DFT results

[r2SCAN and r2SCAN+rVV10] 4H-SnS2: largest component of the Pockels tensor = 1.30 pm/V, largest EO figure of merit n³r = 19.9 pm/V, largest electro-optic n³r normalised to the permittivity along the field = 2.60 pm/V
[r²SCAN] BiCuMo2O8 [P1]: largest component of the Pockels tensor = 17.2 pm/V, largest EO figure of merit n³r = 423 pm/V, largest electro-optic n³r normalised to the permittivity along the field = 10.8 pm/V
[r2SCAN and r2SCAN+rVV10] C2H6N4O4PRb [Fdd2, orthorhombic]: largest component of the Pockels tensor = 1.54 pm/V, largest EO figure of merit n³r = 6.34 pm/V, largest electro-optic n³r normalised to the permittivity along the field = 1.30 pm/V
[r²SCAN] Ba2Lu2O5 [Ima2, orthorhombic]: largest component of the Pockels tensor = 3.63 pm/V, largest EO figure of merit n³r = 26.6 pm/V, largest electro-optic n³r normalised to the permittivity along the field = 1.33 pm/V
[r²SCAN] GeAs4S8 [F-43m, cubic]: largest component of the Pockels tensor = 3.75 pm/V, largest EO figure of merit n³r = 126 pm/V, largest electro-optic n³r normalised to the permittivity along the field = 4.10 pm/V, real part of the refractive index = 3.224
[r²SCAN] Ag2MgSiS4 [I-42m]: largest component of the Pockels tensor = 1.64 pm/V, largest EO figure of merit n³r = 20.4 pm/V, largest electro-optic n³r normalised to the permittivity along the field = 2.63 pm/V
[r²SCAN] ZnS [P3m1, trigonal]: largest component of the Pockels tensor = 2.03 pm/V, largest EO figure of merit n³r = 25.8 pm/V, largest electro-optic n³r normalised to the permittivity along the field = 2.99 pm/V
[r2SCAN and r2SCAN+rVV10] Ag2ZnSiTe4 [I-4, tetragonal]: largest component of the Pockels tensor = 6.37 pm/V, largest EO figure of merit n³r = 180 pm/V, largest electro-optic n³r normalised to the permittivity along the field = 16.1 pm/V
[r2SCAN and r2SCAN+rVV10] Ba4BiPO [I4mm, tetragonal]: largest component of the Pockels tensor = 5.10 pm/V, largest EO figure of merit n³r = 109 pm/V, largest electro-optic n³r normalised to the permittivity along the field = 6.74 pm/V
[r²SCAN] Li6Si2O7 [P-42_1m, tetragonal]: largest component of the Pockels tensor = 0.11 pm/V, largest EO figure of merit n³r = 0.45 pm/V, largest electro-optic n³r normalised to the permittivity along the field = 0.06 pm/V
[r2SCAN and r2SCAN+rVV10] ZnInAlSe4 [I-4, tetragonal]: largest component of the Pockels tensor = 3.80 pm/V, largest EO figure of merit n³r = 59.0 pm/V, largest electro-optic n³r normalised to the permittivity along the field = 6.35 pm/V
[r2SCAN and r2SCAN+rVV10] Ag2TeSe2S [Cc]: largest component of the Pockels tensor = 27.9 pm/V, largest EO figure of merit n³r = 1336 pm/V, largest electro-optic n³r normalised to the permittivity along the field = 61.0 pm/V
[r2SCAN and r2SCAN+rVV10] AgCdAlTe3 [Cm, monoclinic]: largest component of the Pockels tensor = 7.18 pm/V, largest EO figure of merit n³r = 155 pm/V, largest electro-optic n³r normalised to the permittivity along the field = 15.4 pm/V
[r2SCAN and r2SCAN+rVV10] BaSrAuAs [F-43m]: largest component of the Pockels tensor = 1.93 pm/V, largest EO figure of merit n³r = 130 pm/V, largest electro-optic n³r normalised to the permittivity along the field = 4.21 pm/V, real part of the refractive index = 4.064
[r²SCAN] LiSrPO4 [P61]: largest component of the Pockels tensor = 1.10 pm/V, largest EO figure of merit n³r = 4.69 pm/V, largest electro-optic n³r normalised to the permittivity along the field = 0.63 pm/V
[r²SCAN] α-quartz-type BAsO4: largest component of the Pockels tensor = 0.95 pm/V, largest EO figure of merit n³r = 5.00 pm/V, largest electro-optic n³r normalised to the permittivity along the field = 0.77 pm/V